Simulation summary

Calculations on NaSc(SeO3)2 (No. 62) with r2SCAN yield a cell volume of 572.8 Å³ and a number of formula units Z of 4.
Calculations on Mo8Ir (I4/mmm) with PBEsol yield a cell volume (18 atoms) of 275.0 Å³.
With HSE06, we obtain for Ge7S5Se2 (No. 166) a unit cell volume (hexagonal axes) of 857.9 Å³ and a number of formula units Z of 3.
With HSE06, we obtain for AcGaO3 (No. 167) a unit-cell volume (hexagonal axes, Z = 6) of 367.5 Å³.
Calculations on C3H7PO2 (P-1) with rVV10 yield a cell volume of 262.2 Å³ and a number of atoms in the cell of 26.
Calculations on B2 cobalt monoaluminide (No. 221) with r2SCAN yield a unit-cell volume of 22.46 Å³ and a number of atoms in the cell of 2.
With r²SCAN+rVV10, we obtain for RbYS2 (P63/mmc) a unit cell volume of 215.4 Å³ and a number of atoms in the cell of 8.
Calculations on LaCoSbS (R-3m) with PBEsol yield a volume of the conventional unit cell (hexagonal axes) of 562.8 Å³, a number of formula units Z of 6 and a volume per atom of 23.45 Å³.
With r2SCAN, we obtain for Sc2BiAlO6 (No. 146) a cell volume (hexagonal axes) of 357.1 Å³, a number of formula units Z of 3 and a volume per atom of 11.90 Å³.
With r2SCAN, we obtain for tetragonal magnesium dihydride a unit cell volume (6 atoms) of 59.78 Å³ and a volume per atom of 9.964 Å³.
With r²SCAN+U, we obtain for CrW3(PO4)6 (No. 1) a unit-cell volume (34 atoms) of 462.7 Å³.
With PET-MAD-S 1.6 (machine-learned potential), we obtain for Ca4Ag16BiSb3 (P-43m) a cell volume (Z = 1) of 502.7 Å³ and a volume per atom of 20.95 Å³.
Calculations on In4AlGaAs6 (No. 21) with PET-OMAD-S (machine-learned potential) yield a volume of the unit cell of 632.2 Å³ and a number of atoms in the cell of 24.
With PET-OMAD-S (machine-learned potential), we obtain for PbSi3C4 (No. 156) a unit cell volume (Z = 1) of 96.83 Å³ and a volume per atom of 12.10 Å³.
With PBE, we obtain for rutile zinc difluoride a unit-cell volume of 73.01 Å³, a number of atoms in the cell of 6 and a volume per atom of 12.17 Å³.
With PET-OMAD-S (machine-learned potential), we obtain for RbScTe2 (P-3m1) a conventional cell volume (Z = 1) of 132.4 Å³.
With PBE, we obtain for MoRu5H2 (No. 8) a volume of the conventional unit cell (Z = 2) of 177.3 Å³.
Calculations on Pd(IO3)2 (Pbca) with r2SCAN yield a volume of the unit cell of 547.6 Å³ and a number of atoms in the cell of 36.
With r²SCAN+rVV10, we obtain for Ba2Sb (No. 122) a unit cell volume (24 atoms) of 1128 Å³.
Calculations on Sc3C2Cl (No. 164) with r2SCAN yield a unit cell volume (6 atoms) of 90.58 Å³.
With r2SCAN, we obtain for lautite (CuAsS) a unit cell volume of 231.2 Å³ and a number of atoms in the cell of 12.
With SevenNet-0 (machine-learned potential), we obtain for PdTi3Ge2Si2 (No. 6) (remark: doubtful: it relaxed to a cell whose proportions differ from the given one's by over 8%) a conventional cell volume (Z = 1) of 131.6 Å³ and a volume per atom of 16.45 Å³.
With r²SCAN+D3(BJ), we obtain for InGaSSe (No. 156) a volume of the unit cell of 101.2 Å³ and a number of atoms in the cell of 4.
Calculations on TiSn2As4 (P3m1) with r²SCAN+rVV10 yield a volume of the conventional unit cell (70 atoms) of 1509 Å³.